AFQMC on cohesion (against r2SCAN+rVV10) run on silver indium selenide (P3m1) finished: correction by AFQMC to the cohesive energy = -0.13 eV per atom
r²SCAN run on CrEuTeO6 (P-31c), at a temperature of 300 K finished: frequency below which heat is carried in 100 nm grains (50%) = 83 cm-1, frequency below which heat is carried in 100 nm grains (90%) = 305 cm-1